Computed values

With r2SCAN meta-GGA, we obtain for an In-for-Sn substitution in BeSnPAs (I2₁2₁2₁, orthorhombic) (on 1 of 10 sublattice sites) a lattice parameter along the a axis of 5.513 Å, a b-axis length of 5.506 Å, a lattice constant c of 11.07 Å, a doped-site bond distance d_avg, averaged over the 4 nearest neighbours of 2.577 Å and a ΔV_atom/V_atom of -0.155 %. Calculations on BaBiSeS (R3m, rhombohedral) with mBEEF yield a near-Fermi-level density of states (DOS, window half-width ≈ 0.2 eV) of 0.495 states/eV per atom and a mean Fermi speed of 3.683 10⁵ m/s. Calculations on Ca₃Pt₄Si₂ (C2/m, monoclinic) with r2SCAN meta-GGA yield a g(E_F) of 0.49 per eV per atom. Calculations on TaVSb₄ (Cm, monoclinic) with r2SCAN meta-GGA yield a single-crystal elastic constant C44 of 99.9 GPa, a single-crystal elastic constant C55 of 71.9 GPa, a single-crystal elastic constant C66 of 65.8 GPa, a single-crystal elastic constant C15 of 6.8 GPa, a single-crystal elastic constant C25 of 13.5 GPa and a single-crystal elastic constant C35 of -11.7 GPa. Calculations on V₂Br₃Cl (C2/m, monoclinic) with r²SCAN+U+rVV10 shifted to the HSE06 gap yield a direct optical absorption onset E_onset at 1 μm⁻¹ of 4.20 eV, a calculated E_onset − E_g of 0.18 eV, a direct optical absorption onset E_onset at 10 μm⁻¹ of 5.42 eV, an α at 589 nm (direct transitions only) of 0.00 per μm and a limiting efficiency of a 0.5-micrometre-thick solar cell based on the direct absorption spectrum of 0.0 %. Calculations on NdRu₂B₂ (Fddd, orthorhombic) with r2SCAN meta-GGA (remark: 4f moments left out) yield a net magnetization of 0.00 Bohr magnetons per atom. With r2SCAN meta-GGA, we obtain for Ca₂Pd₄AlSn₃ (P4̄m2, tetragonal) a ⟨q_Bader⟩(Ca) of 1.44 e, a ⟨q_Bader⟩(Pd) of -1.16 e, a ⟨q_Bader⟩(Al) of 1.34 e and a ⟨q_Bader⟩(Sn) of 0.14 e. Calculations on SrGaAsO (P6₃mc, hexagonal) with r²SCAN + SOC yield a relaxation-time-normalized electrical conductivity of the undoped crystal parallel to the a axis at 900 K of 0.00027 ×10¹⁸ per Ω m s and a σ_c/τ (undoped, 900 K) of 1e-05 ×10¹⁸ per Ω m s. With r2SCAN meta-GGA, we obtain for Mn₆GaGe (P6̄m2, hexagonal) an interband imaginary permittivity ε″ at 3 eV of 15 and an interband imaginary permittivity ε″ at 5 eV of 9.6. With HSE06 + SOC, we obtain for p-type carriers in Bi₃O₄Cl (C2/c, monoclinic) a thermoelectric power at 900 K and a carrier density of 1e+18 cm⁻³ of 761 μV K⁻¹, a thermoelectric power at 900 K and a carrier density of 1e+19 cm⁻³ of 563 μV K⁻¹, a thermoelectric power at 900 K and a carrier density of 1e+20 cm⁻³ of 364 μV K⁻¹ and a thermoelectric power at 900 K and a carrier density of 1e+21 cm⁻³ of 162 μV K⁻¹. With G0W0@r²SCAN (with r²SCAN's spin-orbit coupling added), we obtain for Zn₅Se₃Cl₄ (C2/m, monoclinic) a calculated smallest direct gap from G0W0 with spin-orbit coupling of 3.96 eV and a calculated G0W0+SOC direct–fundamental gap difference of 0.02 eV. With r²SCAN+rVV10, we obtain for LaNiCu₂ (R3m, rhombohedral) a formation enthalpy of -0.17 eV atom⁻¹. Calculations on Sc₂ZnO₄ (R3m, rhombohedral) (under an applied pressure of 12 GPa) with DFT (PBEsol) yield a lowest q = 0 optical phonon frequency ν_opt (minus sign if imaginary) of 87.25 cm^-1. Calculations on F on O's site next to a vacancy of Sn in rutile SnO2 (P42/mnm) with r2SCAN meta-GGA (remark: F_O–v_Sn(+2) can rearrange into a lower defect; the host may rearrange around F_O–v_Sn(+2); a lower state of F_O–v_Sn(+2) may be missing; the host may rearrange around F_O–v_Sn(+1); F_O–v_Sn can rearrange into a lower defect) yield a double donor level (2+/+) above E_v of 0.12 eV. With r²SCAN+rVV10, we obtain for Y8Si3Te3S (R-3m) an absorption cross section per particle volume (C_abs/V) for a small sphere immersed in water, 400 to 700 nm of 18 μm²/μm³ and an absorption cross section per particle volume (C_abs/V) for a small sphere immersed in water, 700 to 1350 nm of 7.3 μm²/μm³. Calculations on MnFe₅B₃ (I4/mcm, tetragonal) with r2SCAN meta-GGA yield a density of 7.12 g cm⁻³, a signed distance to the hull of all other phases (positive above) of 287 meV atom⁻¹, an E_coh of 4.99 eV atom⁻¹ and a DOS(E_F) of 0.28 per eV per atom. Calculations on TiOF₂ (titanium oxyfluoride) (P4/mmm, tetragonal) with r2SCAN meta-GGA yield a V_zz(Ti) of -15.9 ×10²¹ V/m², an EFG asymmetry (Ti) of 0.00, a magnitude of C_Q(Ti) of 95.0 MHz, a highest zero-field quadrupole resonance frequency of the Ti nuclei of 20.3 MHz, a V_zz(O) of -0.75 ×10²¹ V/m² and an EFG asymmetry (O) of 0.00. With r2SCAN meta-GGA, we obtain for Y2RuZn2 (Immm) a mean Y Bader volume of 17.2 Å^3, a mean Ru Bader volume of 28.3 Å^3 and a mean Zn Bader volume of 19.1 Å^3. With r2SCAN meta-GGA, we obtain for CdLa3O (Pm-3m) a lowest q = 0 optical phonon frequency ν_opt (minus sign if imaginary) of 63.70 cm^-1. Calculations on RbAg₂YCl₆ (R3̄, rhombohedral) (constrained to the KAg₂YCl₆ lattice) with evGW@r²SCAN yield a calculated minimum direct energy gap of 6.491 eV. Calculations on TiPdIn (P6₃/mmc, hexagonal) with r2SCAN meta-GGA yield a V_zz(Ti) of -4.51 ×10²¹ V/m², an EFG asymmetry (Ti) of 0.01, a magnitude of C_Q(Ti) of 27.0 MHz, a highest zero-field quadrupole resonance frequency of the Ti nuclei of 5.78 MHz, a V_zz(Pd) of 6.27 ×10²¹ V/m² and an EFG asymmetry (Pd) of 0.01. With r2SCAN meta-GGA, we obtain for Y₃Ge₃Si₂ (P6̄2m, hexagonal) a V_zz(Y) of 2.37 ×10²¹ V/m², an EFG asymmetry (Y) of 0.68, a V_zz(Ge) of -10.1 ×10²¹ V/m², an EFG asymmetry (Ge) of 0.15, a magnitude of C_Q(Ge) of 48.1 MHz and a highest zero-field quadrupole resonance frequency of the Ge nuclei of 8.00 MHz. Calculations on delafossite silver indium oxide (R3̄m, rhombohedral) with HSE06 hybrid DFT yield a calculated band-gap energy of 1.62 eV. In experiments on it, the band gap is 2.0 eV. With DD-r²SCANH, we obtain for Ca₂CdZn₃Te₆ (P3m1, trigonal) a calculated band-gap energy of 2.44 eV.